Calculated properties

crystal; space group; theory; remark; result
AgNO3; P21/m; r2SCAN+rVV10; -; magnetic moment per formula unit 0.00 μB
Ti9Sn4C6; P-3m1; r2SCAN; -; total spin moment 0.00 μB/formula unit
Co2IrPtAl12; No. 6; PBEsol; another spin order may be lower; magnetic moment 1.98 μB per formula unit
SnSiO4; No. 121; r2SCAN+rVV10; -; total spin moment 0.00 μB/formula unit
Ca2LaSnN; No. 123; r2SCAN; -; net magnetic moment per formula unit 0.00 μB
Gd2Pt; Pnma; r2SCAN; the magnetic order is undecided; net moment per formula unit 15.23 μB
Bi15Sc16TaS48; No. 146; HSEsol; the magnetic order is undecided; total magnetic moment 2.00 μB/formula unit
CuZn22GaMo8N32; Cm; r2SCANh; -; magnetic moment 0.00 μB per formula unit